Y2NiCu [Amm2, No. 38] (same cell size and shape as La2NiCu) was studied in PBEsol, where its electron-phonon coupling constant λ equals 0.327 and its electrons' mean free path at 300 K equals 5.515 nm.